First-principles data

Ga6PdRu5 [Immm, no. 71] by r²SCAN -> magnetization M 0.0 μB/atom
rhombohedral O3PbZr [R3m, no. 160] by r2SCAN+rVV10 -> magnetization M 0.0 μB/atom
Zr5Zn3In [P63/mcm] by r²SCAN -> magnetization M 0.0 μB/atom
InO6V3 [R3, no. 146] by DFT-LDA -> magnetization M 0.6 μB/atom
FeNbSe3 [P21/m, no. 11] by r2SCAN+rVV10 -> magnetization M 0.0 μB/atom
Ag7Br12K [Im-3, no. 204] by r2SCAN+rVV10 -> magnetization M 0.1 μB/atom
CaAgVO4 [Pnma] by r²SCAN -> magnetization M 0.0 μB/atom
hexagonal Si3Ti5 by r2SCAN0 -> magnetization M 0.1 μB/atom